Computed values

According to DFT-HSE06, KAg2PS4 (space group I-42m) has a highest vibration at Γ, without the longitudinal shift, in HSE06 of 542 cm⁻¹, a strength of the strongest infrared line in HSE06 of 939 km/mol per formula unit, a strength per volume of all the infrared lines in HSE06 of 11.58 km/mol per Å³, a share of the strongest infrared line in the strength of all, in HSE06 of 44 % and a frequency of the strongest infrared line in HSE06 of 542 cm⁻¹.